{"compound": "MnFeSi", "space_group": "P3m1", "method": "DFT-HSE06", "theoretical band gap in one spin channel [eV]": 1.12}
{"compound": "LaPuS3", "space_group": "Pnma", "method": "r2SCAN shifted to the HSE06 gap", "refractive index n (λ → ∞)": 2.74, "ion-clamped dielectric constant": 7.51, "refractive index at 589 nm": 2.74, "birefringence Δn at long wavelengths": 0.121, "refractive-index anisotropy at 589 nm": 0.186, "direct optical absorption onset E_onset at 1 μm⁻¹ [eV]": 1.32}
{"compound": "Sc6AgC3", "space_group": "P21/m", "method": "DFT-r2SCAN", "K0 [GPa]": 99}
{"compound": "AuSn4As2", "space_group": "P-1", "method": "r2SCAN+rVV10", "heat of formation [eV atom⁻¹]": 0.00}
{"compound": "In(001) [I4/mmm] grown on Cd2GeAs4(001) [Pnma]", "method": "r2SCAN+rVV10", "minimum distance across the interface d_min [Å]": 2.75, "interface dipole Δ [eV]": -0.684}
{"compound": "BaH4O2Br2", "space_group": "C2/c", "system": "(001) face, t_film = 15.2 Å", "method": "r2SCAN-L", "conduction band minimum below the vacuum level [eV]": 1.67}
{"compound": "La2Ni2O5", "space_group": "P42/m", "method": "r2SCAN+U", "hole eff. mass (ab plane) [m0]": 17}
{"compound": "Gd2C (digadolinium carbide)", "space_group": "R-3m", "system": "under uniaxial strain of -1% in the [0001] direction", "method": "DFT-PBEsol", "average strain perpendicular to the loading direction [%]": 0.124}